Calculations on pyrite-type SiN2 with r²SCAN yield a magnetic moment of 0.00 μB/formula unit.
With HSEsol, we obtain for Ca2PdSn(SO4)6 in R3 a net magnetic moment of 0.00 μB per formula unit.
Calculations on Fe1 Mn3 Ni4 in No. 139 with AM05 yield a net magnetic moment of 15.76 μB/formula unit.
With r²SCAN, we obtain for Cs2ThI3Cl3 in P3 a net magnetic moment per formula unit of 0.00 μB.
Calculations on Al1 In1 Nb1 Te5 in No. 1 with r2SCAN+rVV10 (remark: the magnetic order is undecided) yield a total spin moment of 0.99 μB/formula unit.
Calculations on Ba4Hf3TiO12 in Im-3m with r2SCAN+rVV10 yield a total spin moment of 0.00 μB/formula unit.
Calculations on Al4 Co5 Ge1 in No. 123 with PBEsol (remark: other calculations of this phase find no net moment) yield a net magnetic moment of 1.19 μB per formula unit.
Calculations on CaCu2Se2 in P-3m1 with r²SCAN yield a total magnetic moment of 0.00 μB/formula unit.